Within r2SCAN+U, CrSb(SeO3)4 [P21/c] is found to have a theoretical least direct gap of 2.77 eV and a theoretical band gap with spin-orbit coupling of 2.73 eV.
TlMoOI4 [C2] was studied in HSE06 hybrid DFT, where its theoretical least direct gap equals 1.26 eV.